Calculated properties

- ordered Mg0.25Cd0.75O (Cm, monoclinic): SevenNet-0 (machine-learned potential) unit cell volume (16 atoms) 252.2 Å³
- Ga2O3 (Pnma, orthorhombic): DFT-PBEsol unit-cell volume (20 atoms) 210.8 Å³
- NpCu2Ge2 (I4/mmm): DFT-r2SCAN volume of the conventional unit cell 171.7 Å³, number of atoms in the cell 10
- CuZnO2 (R3m): DFT-PBEsol conventional cell volume (hexagonal axes) 275.0 Å³, number of formula units Z 6, volume per atom 11.46 Å³
- Cd3S2Te (Imm2, orthorhombic): DFT-PBEsol volume of the unit cell (Z = 2) 330.3 Å³, volume per atom 27.52 Å³
- ordered In0.75Ga0.25Se (Cmmm, orthorhombic): MACE-MPA-0 (machine-learned potential) unit cell volume (16 atoms) 406.4 Å³
- HLaS2 (P2_1/m, monoclinic): DFT-r2SCAN conventional cell volume (8 atoms) 179.3 Å³
- Cs2PbSSe3Zn2 (Cm, monoclinic): DFT-r2SCAN unit cell volume (Z = 2) 544.2 Å³
- CaGe3La (Cmcm, orthorhombic): DFT-r2SCAN cell volume V 484.0 Å³, number of atoms in the cell 20
- Cu2O3 (Fdd2, orthorhombic): r2SCAN+rVV10 unit cell volume 384.4 Å³, number of atoms in the cell 40, volume per atom 9.610 Å³
- PbS2Sn (Pm, monoclinic): r2SCAN+rVV10 cell volume 99.99 Å³, number of formula units Z 1
- PbSWO6 (P3): optB88-vdW unit cell volume 130.6 Å³, number of formula units Z 1
- Ge2HfO16Si3Sn2 (Pmm2, orthorhombic): DFT-r2SCAN cell volume 236.1 Å³, number of atoms in the cell 24
- Fe12Sc (I4/mmm, tetragonal): DFT-r2SCAN volume of the conventional unit cell (Z = 2) 332.0 Å³
- Cs8Zn3BeTi4O16 (I-4): DFT-r2SCAN cell volume 1180 Å³, number of atoms in the cell 64, volume per atom 18.44 Å³
- MgZnCd4O6 (Cm): SevenNet-0 (machine-learned potential) cell volume V (Z = 2) 367.7 Å³
- Ba2OS3Sn (Immm, orthorhombic): DFT-PBEsol conventional cell volume 331.2 Å³, number of atoms in the cell 14
- CuGeSbTe (R3m, rhombohedral): r2SCAN+rVV10 conventional cell volume (hexagonal axes) 321.4 Å³, number of atoms in the cell 12, volume per atom 26.78 Å³
- NbO4Ti (Cmmm, orthorhombic): DFT-PBE cell volume 136.2 Å³, number of formula units Z 2
- HgZn4S2Te3 (Cm): DFT-r2SCAN unit cell volume (20 atoms) 518.0 Å³, volume per atom 25.90 Å³
- Cu4PtTi (F-43m, cubic): PET-OMat-S (machine-learned potential) unit cell volume 311.4 Å³, number of formula units Z 4, volume per atom 12.97 Å³
- AsBaBiCd (I4/mmm, tetragonal): DFT-r2SCAN unit cell volume (16 atoms) 492.6 Å³, volume per atom 30.79 Å³
- Ni2Si (P-62m, hexagonal): DFT-PBEsol cell volume V (Z = 3) 95.87 Å³, volume per atom 10.65 Å³
- PPb2Pt6 (I4/mmm, tetragonal): DFT-PBE unit cell volume (18 atoms) 331.7 Å³, volume per atom 18.43 Å³